Task: estimate the r2SCAN result for monoclinic TiTa2Nb6 [C2/m].
Answer: imaginary part of the interband dielectric function at 3 eV 18 and imaginary part of the interband dielectric function at 5 eV 20

Task: estimate the HSE06 result for trigonal C7H8MnO7 [P3221].
Answer: high-frequency dielectric constant ε∞ 2.54, n 1.59, birefringence Δn 0.036, below-gap reflectance 0.052 and electronic polarizability 20.4 Å³ per formula unit

Q: What does r2SCAN shifted to the HSE06 gap give for tetragonal CsPO2N2H4 [P43212]?
A: The ordinary refractive index at 589 nm is 1.63 and the refractive index along the c axis at 589 nm is 1.62.

Task: estimate the r2SCAN result for ScNiPd [C2/m].
Answer: elastic constant C44 53.9 GPa, elastic constant C55 38.2 GPa, elastic constant C66 65.0 GPa, elastic constant C15 32.9 GPa, elastic constant C25 -13.0 GPa and elastic constant C35 -20.0 GPa